compound; symmetry; case; theory; result
BaNi2Si(010) surface; #59; top layer Ni, then BaSi; r²SCAN; outward shift δz of outer Ni atoms with respect to mid-slab -0.24 Å
Sc4Mg3Hf(104) surface; #123; top layer Sc4Mg3Hf, then Sc4Mg3Hf; r²SCAN; outward shift δz of outer Hf atoms with respect to mid-slab -0.39 Å